DFT results

Compound & Space group & Functional & net spin magnetic moment including spin–orbit interaction [μB per formula unit] \\
\hline
Ac5Pd2O12 & C2/m & r2SCAN meta-GGA & 0.85 \\
Ba8Pt2Ag3 & C2/m & r2SCAN meta-GGA & 0.70 \\
Tl$_{2}$MgV$_{3}$F$_{12}$ & #12 & r2SCAN+U & 7.00 \\
V$_{5}$W$_{3}$O$_{20}$ & #2 & r2SCAN+U & 3.00 \\
K$_{6}$SnF$_{12}$ & #148 & r2SCAN meta-GGA & 2.00 \\